1. aluminium antimonide: GGA-PBEsol volume of the unit cell 233.4 Å³, number of atoms in the cell 8
2. rhombohedral In2As3P3 in R3m: r2SCAN+rVV10 volume of the unit cell (hexagonal axes) 517.0 Å³, number of formula units Z 3
3. monoclinic C5H14ClN3 in P21/c: r2SCAN+D3(BJ) volume of the unit cell 783.6 Å³, number of formula units Z 4, volume per atom 8.518 Å³
4. rhombohedral W2Rb3F9 in R3m: r2SCAN+U volume of the unit cell (hexagonal axes, Z = 3) 728.7 Å³
5. tetragonal Ga2Ag2Pr in I4/mmm: PET-OMat-S (machine-learned potential) volume of the unit cell (Z = 2) 210.6 Å³, volume per atom 21.06 Å³
6. Ca7V3N9 in P21/m: r²SCAN volume of the unit cell (Z = 2) 536.9 Å³, volume per atom 14.13 Å³
7. orthorhombic Zn2PtBa in Cmcm: r²SCAN volume of the unit cell 374.1 Å³, number of formula units Z 4
8. TiNbRh6In4 in Cmmm: HSE06 volume of the unit cell (Z = 2) 388.7 Å³, volume per atom 16.20 Å³
9. MgSnZn4O6 in P3: GGA-PBEsol volume of the unit cell (12 atoms) 154.5 Å³, volume per atom 12.88 Å³
10. trigonal TiHfN2 in P-3m1: GGA-PBE volume of the unit cell 44.38 Å³, number of formula units Z 1
11. monoclinic TaWNb2C4 in Cm: SOGGA11 volume of the unit cell 180.8 Å³, number of formula units Z 2
12. trigonal Re2SSeTe2 in P3m1: PBE+D3(BJ) volume of the unit cell 122.8 Å³, number of formula units Z 1, volume per atom 20.46 Å³